{"formula": "SrSi2", "sg": "P4132, no. 213", "xc": "r2SCAN meta-GGA", "unit-cell volume [Å³]": 280.2, "number of atoms in the cell": 12}
{"formula": "Cs2Pt3Se4", "sg": "Fmmm, no. 69", "xc": "GGA-PBE", "unit-cell volume (Z = 4) [Å³]": 1133}
{"formula": "Ga5AlP6", "sg": "P31m", "xc": "GGA-PBEsol", "unit-cell volume (Z = 1) [Å³]": 241.6, "volume per atom [Å³]": 20.14}
{"formula": "CaFe2Si2", "sg": "Fmmm, no. 69", "xc": "rVV10", "unit-cell volume (20 atoms) [Å³]": 309.9, "volume per atom [Å³]": 15.50}
{"formula": "Li4H3F", "sg": "P3m1", "xc": "r2SCAN meta-GGA", "unit-cell volume (Z = 1) [Å³]": 78.72}
{"formula": "GaPO4", "sg": "I-4, no. 82", "xc": "PET-OMAD-S+D3(BJ) (machine-learned potential)", "unit-cell volume [Å³]": 172.2, "number of formula units Z": 2}
{"formula": "Sn2BiSbS5", "sg": "R3m", "xc": "rVV10", "unit-cell volume (hexagonal axes) [Å³]": 718.5, "number of atoms in the cell": 27}
{"formula": "HfTi3Pd2", "sg": "P4mm, no. 99", "xc": "GGA-PBEsol", "unit-cell volume [Å³]": 98.29, "number of formula units Z": 1, "volume per atom [Å³]": 16.38}
{"formula": "Rh2VSn", "sg": "I4/mmm, no. 139", "xc": "optB88-vdW", "unit-cell volume (8 atoms) [Å³]": 122.9}
{"formula": "In4GaAlSb6", "sg": "Pm", "xc": "PET-OMat-S (machine-learned potential)", "unit-cell volume (Z = 1) [Å³]": 411.7, "volume per atom [Å³]": 34.31}
{"formula": "Ni3Cu", "sg": "Cmmm", "xc": "DFT-LDA", "unit-cell volume (Z = 2) [Å³]": 82.65}
{"formula": "Ta2CoAl3", "sg": "R-3m, no. 166", "xc": "r²SCAN+SOC", "unit-cell volume (hexagonal axes, 18 atoms) [Å³]": 261.3}
{"formula": "BeNaAgSiSe4", "sg": "I-4", "xc": "TM", "unit-cell volume [Å³]": 354.6, "number of formula units Z": 2, "volume per atom [Å³]": 22.16}
{"formula": "Sr2FePtO6", "sg": "R-3", "xc": "r2SCAN meta-GGA", "unit-cell volume (hexagonal axes, Z = 3) [Å³]": 363.6}
{"formula": "α-quartz GeO2", "xc": "r2SCAN meta-GGA", "unit-cell volume [Å³]": 122.3, "number of formula units Z": 3}
{"formula": "Cs4TiGeCl12", "sg": "R-3m", "xc": "r2SCAN meta-GGA", "unit-cell volume (hexagonal axes) [Å³]": 1658, "number of formula units Z": 3}
{"formula": "ScGaSiO5", "sg": "P-1, no. 2", "xc": "r2SCAN meta-GGA", "unit-cell volume [Å³]": 345.9, "number of formula units Z": 4}
{"formula": "SrCuGe", "sg": "P63/mmc, no. 194", "xc": "BEEF-vdW", "unit-cell volume (Z = 2) [Å³]": 146.5, "volume per atom [Å³]": 24.42}
{"formula": "TaPd2", "sg": "I4/mmm", "xc": "PET-OMAD-S (machine-learned potential)", "unit-cell volume (6 atoms) [Å³]": 92.97, "volume per atom [Å³]": 15.49}
{"formula": "CO2", "sg": "P42/mnm, no. 136", "xc": "DFT-LDA", "unit-cell volume [Å³]": 68.46, "number of atoms in the cell": 6}
{"formula": "Mn2Fe5Al", "sg": "I4/mmm, no. 139", "xc": "r2SCAN meta-GGA", "unit-cell volume [Å³]": 199.0, "number of formula units Z": 2}
{"formula": "SrYAuSe3", "sg": "Cmcm, no. 63", "xc": "PET-OMAD-S (machine-learned potential)", "unit-cell volume [Å³]": 586.2, "number of formula units Z": 4}
{"formula": "Sr5Sn3", "sg": "I4/mcm, no. 140", "xc": "r2SCAN meta-GGA", "unit-cell volume [Å³]": 1218, "number of formula units Z": 4, "volume per atom [Å³]": 38.07}
{"formula": "Ba2SrSn3O9", "sg": "P-3m1, no. 164", "xc": "SevenNet-l3i5 (machine-learned potential)", "unit-cell volume (Z = 1) [Å³]": 216.4}